Calculated properties

1. Co₄NdB₄ (space group P4₂/n, no. 86): r2SCAN mass density 7.54 g cm⁻³
2. KWO3 (space group Pm-3m): r2SCAN+rVV10 mass density 7.50 g cm⁻³, ΔE vs. competing phases -23 meV/atom, atomization energy per atom 5.96 eV/atom, density of states at the Fermi energy 0.19 per eV per atom
3. Ca₂OTe (space group P4/nmm, no. 129): r2SCAN mass density 4.026 g cm⁻³, mean NN distance 2.512 Å, lattice parameter a 4.516 Å, c lattice constant 9.050 Å, mean radius of the first coordination shell around the calcium site 2.340 Å
4. MoSI (space group F4̄3m, no. 216): r2SCAN mass density 5.90 g cm⁻³, ΔE vs. competing phases -3 meV/atom, atomization energy per atom 4.01 eV/atom
5. C₂H₄Sb₄ (space group Cc, no. 9), at a pressure of 3 GPa: r2SCAN+D3(BJ) mass density 5.394 g cm⁻³, mean NN distance 1.673 Å, min. Sb–1NN distance 1.830 Å, longest center-to-vertex distance in the Sb coordination polyhedron 2.938 Å, volume change -20.55 %
6. ZrSi2-type HfSi₂: r2SCAN mass density 8.03 g cm⁻³, ΔE vs. competing phases 10 meV/atom, atomization energy per atom 5.79 eV/atom, density of states at the Fermi energy 0.21 per eV per atom; vs experimental value: density 8030 kg/m³ (C49)
7. amorphous CoTiZrHf (atomic ratio Co:Ti:Zr:Hf = 61:18:11:10): r2SCAN (remark: a learned potential made the glass) ρ 8.63 g cm⁻³
8. WHf₂C₃ (space group C2/m, no. 12): r2SCAN mass density 13.75 g cm⁻³, ΔE vs. competing phases 83 meV/atom, atomization energy per atom 7.96 eV/atom, density of states at the Fermi energy 0.27 per eV per atom
9. amorphous AsSeS (atomic ratio As:Se:S = 47:11.7:41.3): a learned potential ρ 3.410 g cm⁻³, number density 35.610 atoms/nm³, ⟨r⟩ 2.475
10. amorphous Ta–Ba–Ti–Nb–O (16.6 at.% Ta, 6.1 at.% Ba, 5.4 at.% Ti, 3.8 at.% Nb and 68.1 at.% O): r2SCAN+rVV10 (remark: a learned potential made the glass) ρ 6.34 g cm⁻³
11. Sr4Sc2O6Te (space group I4/mmm): r2SCAN+rVV10 mass density 4.91 g cm⁻³, ΔE vs. competing phases -1 meV/atom, atomization energy per atom 6.01 eV/atom
12. amorphous Ta–Zr–O (16 at.% Ta, 14.7 at.% Zr and 69.3 at.% O): r2SCAN+rVV10 (remark: a learned potential made the glass) ρ 6.840 g cm⁻³, modulus of elasticity 111.139 GPa, average number of nearest neighbors per cation 6.141, average distance between bonded atoms 2.051 Å, formation energy E_f -3.310 eV/atom
13. Co₂YB₆ (space group Immm, no. 71): r2SCAN mass density 5.72 g cm⁻³, ΔE vs. competing phases 40 meV/atom, atomization energy per atom 6.09 eV/atom, density of states at the Fermi energy 0.26 per eV per atom
14. TiSc₂S₄ (space group Cmmm, no. 65): PBEsol mass density 3.429 g cm⁻³, mean NN distance 2.493 Å, lattice parameter a 7.314 Å, length of lattice vector b 10.00 Å, c lattice constant 3.522 Å, average of the 6 shortest interatomic distances from the Ti site 2.487 Å
15. MnCo₃F₁₂ (space group C2/c, no. 15): HSE06 mass density 3.70 g cm⁻³
16. AlCs₅O₄ (space group C2/c, no. 15): r2SCAN mass density 4.67 g cm⁻³, ΔE vs. competing phases 56 meV/atom, atomization energy per atom 3.59 eV/atom
17. ZnV₂N (space group P6₃/mmc, no. 194): r2SCAN mass density 6.48 g cm⁻³, ΔE vs. competing phases 63 meV/atom, atomization energy per atom 4.65 eV/atom, density of states at the Fermi energy 0.45 per eV per atom
18. PtSr₈N₄ (space group R3̄m, no. 166): r2SCAN+rVV10 mass density 4.44 g cm⁻³, ΔE vs. competing phases 19 meV/atom, atomization energy per atom 3.87 eV/atom, density of states at the Fermi energy 0.13 per eV per atom
19. ordered Sn₀.₁₂₅Si₀.₈₇₅ (space group P4̄m2, no. 115): r2SCAN mass density 3.016 g cm⁻³, mean NN distance 2.394 Å, lattice parameter a 3.936 Å, c lattice constant 11.21 Å, average of the 4 shortest interatomic distances from the Sn site 2.543 Å
20. In₄Ba₃O₉ (space group R3̄, no. 148): r2SCAN mass density 6.828 g cm⁻³, mean NN distance 2.265 Å, lattice parameter a 5.913 Å, c lattice constant 24.46 Å, average of the 6 shortest interatomic distances from the In site 2.190 Å
21. BiSnHg₂Cs₃ (space group P2₁/m, no. 11): r2SCAN mass density 5.75 g cm⁻³, ΔE vs. competing phases 65 meV/atom, atomization energy per atom 1.57 eV/atom
22. ZnPd₂Zr (space group P6₃/mmc, no. 194): r2SCAN mass density 9.029 g cm⁻³, mean NN distance 2.648 Å, lattice parameter a 4.285 Å, c lattice constant 8.546 Å, mean bond length at the Zn site for 6-fold coordination 2.585 Å
23. amorphous Si–Zr–Ta–O (12.4 at.% Si, 9.8 at.% Zr, 9.5 at.% Ta and 68.3 at.% O): r2SCAN+rVV10 (remark: a learned potential made the glass) ρ 4.85 g cm⁻³
24. GaCr₃C (space group Cmcm, no. 63): r2SCAN mass density 6.66 g cm⁻³, ΔE vs. competing phases 50 meV/atom, atomization energy per atom 4.22 eV/atom, density of states at the Fermi energy 0.57 per eV per atom